Simulation summary

Calculations on BrCN (Pmmn) (at 8 GPa) with HSE06+D3 yield a longest distance from N to its first shell of neighbours of 1.154 Å and a change in volume of -33.09 %.
Calculations on C₇H₆FN₃O₄S₂ (P1) (+1.2% biaxial strain in the (001) plane) with HSE06+D3 yield a longest distance from N to its first shell of neighbours of 1.295 Å.
Calculations on Mo₃N₄W (C2/m) (-1% uniaxial strain along [001]) with DFT (r2SCAN) yield a longest distance from N to its first shell of neighbours of 2.209 Å and a mean transverse strain of 0.240 %.